{"compound": "AgGaTe2(110) (I-42d) deposited on BaPbO3(121) (Imma)", "method": "r2SCAN+rVV10", "interface separation energy [J/m2]": 1.30, "shortest distance across the interface [Å]": 1.81}
{"compound": "RuAl(110)–B-ended HfB2(0001) (aluminium diboride type) interface", "method": "r2SCAN+rVV10", "work of interfacial separation per unit area [J/m2]": 4.86, "min(W_sep, 2γ_metal) [J/m2]": 4.86, "wetting angle θ [degrees]": 37, "interfacial distance [Å]": 1.82}
{"compound": "MoSi2(001) (I4/mmm) deposited on SrSe(100) (Fm-3m)", "method": "r2SCAN+rVV10", "remark": "this method failed a lab check: work of separation", "interface separation energy [J/m2]": 0.77}